First-principles data

At the DFT-r2SCAN level, NiPdAu2Sn8 [I4/mmm, No. 139] shows a mass per unit volume of 8.953 g cm⁻³, an average nearest-neighbor distance of 2.767 Å, an a-axis lattice constant of 6.499 Å, a lattice constant c of 13.25 Å, an average distance from Pd to its 8 nearest neighbors of 2.830 Å and an average distance from Ni to its 8 nearest neighbors of 2.734 Å.

At the r²SCAN+rVV10 level, Cs2LiAlCl6 [P-3m1, No. 164] shows a mass per unit volume of 3.26 g cm⁻³, a decomposition energy ΔEd (compound minus competing phases) of -18 meV atom⁻¹ and a cohesive energy Ec of 3.68 eV/atom.

At the r²SCAN+rVV10 level, Pt2CrO7 [Pm, No. 6] shows a mass per unit volume of 8.48 g cm⁻³, a decomposition energy ΔEd (compound minus competing phases) of 56 meV atom⁻¹, a cohesive energy Ec of 4.62 eV/atom and a Fermi-level density of states of 0.13 per eV per atom.

According to DFT-r2SCAN, HgZnS2 [I-42d, No. 122] has a mass per unit volume of 6.09 g cm⁻³, a decomposition energy ΔEd (compound minus competing phases) of 22 meV atom⁻¹ and a cohesive energy Ec of 2.55 eV/atom.

According to DFT-r2SCAN, TiNb2C2 [C2/c] has a mass per unit volume of 6.64 g cm⁻³, a decomposition energy ΔEd (compound minus competing phases) of 52 meV atom⁻¹, a cohesive energy Ec of 7.24 eV/atom and a Fermi-level density of states of 0.66 per eV per atom.

According to DFT-r2SCAN, Li3Sb(OH)6Cl2 [R-3m, No. 166] has a mass per unit volume of 2.72 g cm⁻³, a decomposition energy ΔEd (compound minus competing phases) of 26 meV atom⁻¹ and a cohesive energy Ec of 3.76 eV/atom.

At the DFT-r2SCAN level, V3Mn2Co [P4/mmm, No. 123] shows a mass per unit volume of 7.08 g cm⁻³.

According to DFT-r2SCAN, CaMg5Ta2O2N6 [Pc, No. 7] (no spin) has a mass per unit volume of 6.26 g cm⁻³ and a cohesive energy Ec of 5.45 eV/atom.

According to r²SCAN+rVV10, GeWTe3 [Pnma] has a mass per unit volume of 7.81 g cm⁻³, a decomposition energy ΔEd (compound minus competing phases) of 106 meV atom⁻¹, a cohesive energy Ec of 3.98 eV/atom and a Fermi-level density of states of 0.23 per eV per atom.

According to DFT-r2SCAN, non-crystalline Fe–Co–B (55 at.% Fe, 20 at.% Co and 25 at.% B) (remark: a learned potential made the glass) has a mass density ρm of 7.491 g cm⁻³, an average coordination number of 12.17, an average bond length d_avg of 2.435 Å and a per-atom formation energy of -0.009 eV/atom.

According to r²SCAN+rVV10, Ga0.46Sn0.44Zn0.1Ox glass (remark: a learned potential made the glass) has a dens. of 6.07 g cm⁻³.

At the DFT-r2SCAN level, Pb4Zn2Se5Te [P-3m1, No. 164] shows a mass per unit volume of 7.747 g cm⁻³, an average nearest-neighbor distance of 2.948 Å, an a-axis lattice constant of 4.192 Å, a lattice constant c of 20.87 Å and an average Zn-site bond length (6 nearest neighbors) of 2.844 Å.

According to DFT-r2SCAN, cubic PbHfO3 [Pm-3m] has a mass per unit volume of 10.31 g cm⁻³, an average nearest-neighbor distance of 2.230 Å, an a-axis lattice constant of 4.119 Å and a shortest interatomic distance involving Pb of 2.912 Å.

At the DFT-r2SCAN level, MgZn2Se3 [Pmn21, No. 31] shows a mass per unit volume of 4.545 g cm⁻³, an average nearest-neighbor distance of 2.471 Å, an a-axis lattice constant of 4.066 Å, a lattice constant b of 12.27 Å, a lattice constant c of 5.744 Å and an average Se-site bond length (4 nearest neighbors) of 2.495 Å.

At the DFT-r2SCAN level, MnAs3 [Im-3, No. 204] shows a mass per unit volume of 5.61 g cm⁻³, a decomposition energy ΔEd (compound minus competing phases) of 61 meV atom⁻¹, a cohesive energy Ec of 3.12 eV/atom and a Fermi-level density of states of 0.40 per eV per atom.

According to r²SCAN+U, CuZnV2O6 [C2/c] has a mass per unit volume of 4.48 g cm⁻³ and a decomposition energy ΔEd (compound minus competing phases) of 37 meV atom⁻¹.

According to DFT-r2SCAN, Li4Th3Si4 [Immm] has a mass per unit volume of 6.42 g cm⁻³, a decomposition energy ΔEd (compound minus competing phases) of -15 meV atom⁻¹, a cohesive energy Ec of 4.44 eV/atom and a Fermi-level density of states of 0.36 per eV per atom.

According to DFT-r2SCAN, CdGeP2 [R3m] has a mass per unit volume of 4.426 g cm⁻³, an average nearest-neighbor distance of 2.363 Å, an a-axis lattice constant of 4.028 Å, a lattice constant c of 19.79 Å and an average distance from Cd to its 4 nearest neighbors of 2.507 Å. As measured, CdGeP2 (chalcopyrite, I-42d) has a density of 4.48 g/cm³.

According to r²SCAN+rVV10, MnPo [P4/nmm] has a mass per unit volume of 7.15 g cm⁻³, a decomposition energy ΔEd (compound minus competing phases) of -117 meV atom⁻¹ and a cohesive energy Ec of 3.29 eV/atom.

According to r²SCAN+rVV10, Ge–Te–Se glass (38 at.% Ge, 28 at.% Te and 34 at.% Se) (remark: a learned potential made the glass) has a mass density ρm of 4.878 g cm⁻³, an elastic modulus (E) of 21.285 GPa, an average coordination number of 2.753, an average bond length d_avg of 2.526 Å and a per-atom formation energy of -0.077 eV/atom.

According to DFT-r2SCAN, LiCuIn2Se4 [I-4] has a mass per unit volume of 5.05 g cm⁻³, a decomposition energy ΔEd (compound minus competing phases) of 4 meV atom⁻¹ and a cohesive energy Ec of 3.35 eV/atom.

According to r²SCAN+rVV10, SnS [C2] has a mass per unit volume of 5.03 g cm⁻³ and a cohesive energy Ec of 3.78 eV/atom. Experimentally, SnS (Pnma) has a cohesive energy of 682 kJ/mol (heats of formation). Experimentally, SnS (herzenbergite, Pnma) has a density of 5.197 g/cm³ (calculated from X-ray cell).

At the r²SCAN+rVV10 level, Rb2CaUS4 [P2/m, No. 10] shows a mass per unit volume of 4.31 g cm⁻³.

According to DFT-r2SCAN, VS [Pmmn, No. 59] has a mass per unit volume of 4.33 g cm⁻³, a decomposition energy ΔEd (compound minus competing phases) of 110 meV atom⁻¹ and a cohesive energy Ec of 5.02 eV/atom. When VS (phase not stated) is measured, the density is 4.89 g/cm³.